monoclinic TiCeNa2Se4 (space group P2/m) was studied in DFT (r2SCAN), where its effective electron mass at 15° to the a direction equals 1.3 m0, its effective mass of electrons along the crystallographic b axis equals 2.3 m0 and its electron effective mass m_e* at 15° from the (001) normal equals 3.4 m0. Within DFT (r2SCAN), triclinic AuRuP2O8 (space group P-1) is found to have an electron effective mass at 4° from the b axis of 0.93 m0, an effective mass of electrons at an angle of 14° to [1−11] of 12 m0 and an effective mass of electrons at an angle of 20° to [10−1] of 32 m0. Within r2SCAN+U, NaBaUCl6 (space group P-31c) is found to have an electron effective mass in the ab plane of 12 m0 and an electron effective mass along c of 4.0 m0. triclinic NbCdLaBaO6 (space group P1) was studied in DFT (r2SCAN), where its effective mass of electrons at an angle of 5° to [110] equals 1.0 m0, its effective mass of electrons at an angle of 14° to [101] equals 2.7 m0 and its effective mass of electrons at an angle of 14° to [011] equals 4.8 m0. GeSbTe (space group Pnna) was studied in r2SCAN+rVV10, where its electron effective mass along c equals 0.27 m0, its electron effective mass along a equals 0.39 m0 and its effective mass of electrons along the crystallographic b axis equals 0.83 m0. SrSn3Te4 (space group Cmmm) was studied in r2SCAN+rVV10, where its electron effective mass along a equals 0.12 m0, its electron effective mass along c equals 0.14 m0 and its effective mass of electrons along the crystallographic b axis equals 0.27 m0. Within r2SCAN+rVV10, monoclinic Mo2Cs2O7 (space group C2/m) is found to have an electron effective mass m_e* at 14° from the (001) normal of 3.3 m0, an effective electron mass at 14° to the a direction of 5.2 m0 and an effective mass of electrons along the crystallographic b axis of 6.8 m0. monoclinic BeAgTlF4 (space group P21/m) was studied in DFT (r2SCAN), where its effective mass of electrons at an angle of 16° to the crystallographic c axis equals 0.63 m0, its electron effective mass at 16° from the normal to the bc plane equals 1.8 m0 and its effective mass of electrons along the crystallographic b axis equals 3.4 m0. olivine-type ZnTm2S4 was studied in DFT (r2SCAN), where its effective mass of electrons along the crystallographic b axis equals 0.39 m0, its electron effective mass along a equals 0.61 m0 and its electron effective mass along c equals 2.3 m0. hexagonal CuLa3SiSe7 (space group P63) was studied in r2SCAN+rVV10, where its electron effective mass in the ab plane equals 0.96 m0 and its electron effective mass along c equals 0.70 m0. orthorhombic KPH4 (space group Cmcm) was studied in DFT (r2SCAN), where its electron effective mass along a equals 0.67 m0, its electron effective mass along c equals 0.70 m0 and its effective mass of electrons along the crystallographic b axis equals 0.91 m0. Within r2SCAN+rVV10, Tl2CuCdCl6 (space group I4/m) is found to have an electron effective mass in the ab plane of 2.9 m0 and an electron effective mass along c of 16 m0. Within r2SCAN+rVV10, monoclinic CuAgBr4 (space group C2/c) is found to have an electron effective mass along a of 0.43 m0 and an effective mass of electrons along the crystallographic b axis of 2.1 m0. Within DFT (r2SCAN), trigonal V2AcRb3O8 (space group P-3m1) is found to have an electron effective mass in the ab plane of 1.6 m0 and an electron effective mass along c of 3.0 m0. monoclinic C13H23BN2 (space group P21) was studied in r2SCAN+rVV10, where its effective mass of electrons along the crystallographic b axis equals 4.0 m0, its electron effective mass m_e* at 16° from the (001) normal equals 12 m0 and its effective electron mass at 16° to the a direction equals 27 m0. Within r2SCAN+rVV10, triclinic C15H13Cl3N3NdO (space group P-1) is found to have an effective mass of electrons at an angle of 20° to [11−1] of 3.0 m0 and an effective mass of electrons at an angle of 5° to [1−11] of 9.6 m0. Within DFT (r2SCAN), rhombohedral PuPb2CsO6 (space group R3) is found to have an electron effective mass in the ab plane of 12 m0. Ba3In2O5Cl2 (space group I4/mmm) was studied in DFT (r2SCAN), where its electron effective mass in the ab plane equals 0.27 m0 and its electron effective mass along c equals 0.79 m0. monoclinic Pu2TlCsCl8 (space group P2/m) was studied in r2SCAN+rVV10, where its effective mass of electrons along the crystallographic b axis equals 31 m0. triclinic C4H4ClCuN2S (space group P-1) was studied in r2SCAN+rVV10, where its electron effective mass at 7° from the normal to the bc plane equals 2.5 m0 and its electron effective mass at 5° from the b axis equals 9.9 m0. Within r2SCAN+rVV10, monoclinic AcNd2K3Te6 (space group C2/m) is found to have an effective mass of electrons along the crystallographic b axis of 0.43 m0, an effective electron mass at 5° to the a direction of 0.45 m0 and an electron effective mass m_e* at 5° from the (001) normal of 0.69 m0. Within r2SCAN+rVV10, C28H28Cl2Sn2 (space group P-1) is found to have an effective electron mass at 4° to the a direction of 0.77 m0, an electron effective mass at 8° from the b axis of 4.0 m0 and an electron effective mass m_e* at 2° from the (001) normal of 11 m0. monoclinic InSiTe3 (space group C2/m) was studied in r2SCAN+rVV10, where its effective electron mass at 4° to the a direction equals 0.34 m0, its electron effective mass m_e* at 4° from the (001) normal equals 0.57 m0 and its effective mass of electrons along the crystallographic b axis equals 0.82 m0.